Calculated properties

## V2CdCl6 in C2/m
rVV10 results
remark: not the ground state
conventional cell volume (18 atoms): 413.3 Å³

## LiEu2Mg in P4/mmm, #123
r2SCAN+rVV10 results
conventional cell volume (4 atoms): 129.1 Å³

## RhAl2 in P4/mmm, #123
PW91 results
conventional cell volume (3 atoms): 51.06 Å³
volume per atom: 17.02 Å³

## Al2PAs in R3m, #160
GFN1-xTB (tight binding) results
conventional cell volume (hexagonal axes): 257.4 Å³
number of formula units Z: 3

## BeZn2SeTe2 in P3m1, #156
PBEsol results
conventional cell volume: 144.4 Å³
number of formula units Z: 1

## ScAgTi2O6 in I-42m, #121
r²SCAN results
conventional cell volume (Z = 2): 216.4 Å³

## GdMgPd in P-62m
r²SCAN results
conventional cell volume (9 atoms): 198.2 Å³

## Sn3GeO8 in R-3, #148
rev-vdW-DF2 results
conventional cell volume (hexagonal axes): 385.3 Å³
number of formula units Z: 3
volume per atom: 10.70 Å³

## Y3CuAg2Al3 in P-62m, #189
PET-MAD-S 1.6 (machine-learned potential) results
conventional cell volume (9 atoms): 186.4 Å³

## SrMg in Pm-3m, #221
PBEsol results
conventional cell volume: 70.41 Å³
number of atoms in the cell: 2

## Zr3CN2 in Immm, #71
BEEF-vdW results
conventional cell volume (12 atoms): 150.0 Å³

## CuBiOTe in P4/nmm
PET-OMAD-S (machine-learned potential) results
conventional cell volume (8 atoms): 152.4 Å³
volume per atom: 19.05 Å³